Calculated properties

Calculations on La2PtAl6Si4 [R-3m, rhombohedral] with DFT (r2SCAN) yield a cell volume V (hexagonal axes) of 808.9 Å³ and a number of atoms in the cell of 39.
Calculations on Mn3Cr3S8 [R-3m, rhombohedral] with DFT (r2SCAN) yield a cell volume V (hexagonal axes) of 778.3 Å³ and a number of formula units Z of 3.
With MACE-MPA-0 (machine-learned potential), we obtain for ordered Zr0.125Ti0.875Si [Pmmm, orthorhombic] a cell volume V of 238.6 Å³ and a number of atoms in the cell of 16.
With r²SCAN+rVV10, we obtain for V6WPd [Cmmm, orthorhombic] a cell volume V of 217.2 Å³ and a number of atoms in the cell of 16.
Calculations on ScAgSeTe [R-3m, rhombohedral] with r²SCAN+SOC yield a cell volume V (hexagonal axes) of 596.5 Å³ and a number of formula units Z of 6.
Calculations on Cs4ZnSbCl3 [P4/nmm, tetragonal] with r²SCAN+rVV10 yield a cell volume V (18 atoms) of 698.4 Å³.
With PET-OMat-S (machine-learned potential), we obtain for Sc5B2N7 [R3m, rhombohedral] a cell volume V (hexagonal axes, Z = 3) of 519.1 Å³.
With r²SCAN+D3, we obtain for AgHgSBr [Pmma, orthorhombic] a cell volume V of 420.3 Å³ and a number of atoms in the cell of 16.
Calculations on ZrTc2 [P63/mmc, hexagonal] with DFT (r2SCAN) yield a cell volume V (Z = 4) of 204.0 Å³.
Calculations on MgC2 [P42/mnm, tetragonal] with r²SCAN+rVV10 yield a cell volume V (6 atoms) of 75.84 Å³.
Calculations on GaAl2N3 [I-4m2, tetragonal] with PBE+D3(BJ) yield a cell volume V (Z = 2) of 131.7 Å³ and a volume per atom of 10.97 Å³.
Calculations on Sr4GeTeBr2 [P2/m] with r²SCAN+rVV10 yield a cell volume V (Z = 1) of 278.8 Å³ and a volume per atom of 34.85 Å³.
With r²SCAN+rVV10, we obtain for CsPdBr3 [Immm] a cell volume V (Z = 4) of 722.2 Å³ and a volume per atom of 36.11 Å³.
With DFT-PBEsol, we obtain for VMnIrAu [Pmmm, orthorhombic] (remark: doubtful) a cell volume V of 55.76 Å³, a number of formula units Z of 1 and a volume per atom of 13.94 Å³.
Calculations on α-Ti [P63/mmc, hexagonal] with EAM (force field) yield a cell volume V (2 atoms) of 35.73 Å³.
With DFT (r2SCAN), we obtain for NbCo4P2 [P42/mnm, tetragonal] a cell volume V of 161.4 Å³ and a number of atoms in the cell of 14.
With DFT (r2SCAN), we obtain for Li4MgReO6 [C2, monoclinic] a cell volume V (Z = 2) of 214.3 Å³.
Calculations on NaAlZrO4 [I-4, tetragonal] with DFT-PBEsol yield a cell volume V (14 atoms) of 228.8 Å³ and a volume per atom of 16.35 Å³.
With DFT (r2SCAN), we obtain for BaPd5As2 [Immm] a cell volume V of 302.9 Å³, a number of atoms in the cell of 16 and a volume per atom of 18.93 Å³.
Calculations on rhombohedral LaOF [R-3m] with hybrid DFT (HSE06) yield a cell volume V (hexagonal axes) of 286.0 Å³ and a number of atoms in the cell of 18.
Calculations on cubic K3Bi with PET-MAD-S 1.6 (machine-learned potential) yield a cell volume V (16 atoms) of 631.6 Å³.
With r²SCAN+rVV10, we obtain for V2O5 [Pnma] a cell volume V (Z = 4) of 346.6 Å³.
With DFT-PBEsol, we obtain for K5Cl4I [R-3m, rhombohedral] a cell volume V (hexagonal axes) of 982.3 Å³, a number of formula units Z of 3 and a volume per atom of 32.74 Å³.
Calculations on HfNbMnFe3 [R3m, rhombohedral] with DFT (r2SCAN) yield a cell volume V (hexagonal axes, Z = 3) of 256.5 Å³.
With DFT-PBEsol, we obtain for AuRhGeSeS3 [C2/m, monoclinic] a cell volume V of 531.2 Å³ and a number of formula units Z of 4.
Calculations on SnGe3 [R3m, rhombohedral] with DFT-PBEsol yield a cell volume V (hexagonal axes) of 618.0 Å³, a number of formula units Z of 6 and a volume per atom of 25.75 Å³.
With optB88-vdW, we obtain for ordered In0.75Ga0.25Te0.25Se0.75 [Pm, monoclinic] a cell volume V of 226.0 Å³ and a number of atoms in the cell of 8.
With r²SCAN+rVV10, we obtain for In2Te3 [Imm2, orthorhombic] a cell volume V (Z = 2) of 360.3 Å³ and a volume per atom of 36.03 Å³.
Calculations on LaAlO3 [P21/m, monoclinic] with DFT (r2SCAN) yield a cell volume V of 140.6 Å³, a number of formula units Z of 2 and a volume per atom of 14.06 Å³.
Calculations on MnAuAg [I4mm, tetragonal] with SevenNet-0 (machine-learned potential) yield a cell volume V of 101.7 Å³ and a number of atoms in the cell of 6.
With MACE-MPA-0 (machine-learned potential), we obtain for Tl2TaSI5 [I4mm] (remark: doubtful: it relaxed to a cell whose proportions differ from the given one's by over 8%) a cell volume V (Z = 2) of 849.2 Å³ and a volume per atom of 47.18 Å³.
With DFT (r2SCAN), we obtain for YbB12 [Fm-3m, cubic] a cell volume V (Z = 4) of 415.7 Å³.